* HgZnO2 [R-3m]: r²SCANh net moment 0.00 μB per formula unit
* NiNb2O4(SO3)2 [P-1]: r²SCAN+U magnetic moment 0.00 μB per formula unit
* MgGeO3 [P21/c]: r²SCAN magnetic moment 0.00 μB/formula unit
* Heusler UPd2Pb: r²SCAN total spin moment per formula unit 0.00 μB
* SnTaN3 [Cc]: r²SCAN total spin moment 0.00 μB/formula unit
* NaHf3N4 [P63mc]: r²SCAN total spin moment per formula unit 0.00 μB
* ternary skutterudite Rh2Ge3S3 [R-3]: r²SCAN total magnetic moment 0.00 μB per formula unit
* YbAu2Si2 [I4/mmm]: r²SCAN net magnetic moment 0.00 μB per formula unit